First-principles data

## Ba2HgIn (space group Immm)
MACE-MPA-0 (machine-learned potential) results
unit-cell volume: 304.4 Å³
number of formula units Z: 2

## Ba3Al2Ge2 (space group C2/m)
r2SCAN results
cell volume V: 452.2 Å³
number of formula units Z: 2

## Cu3Fe2CrO6 (space group C2/m)
r²SCAN+U results
unit cell volume: 270.5 Å³
number of formula units Z: 2

## Pr4Ni3C5 (space group C2/m)
r2SCAN results
unit cell volume (24 atoms): 392.9 Å³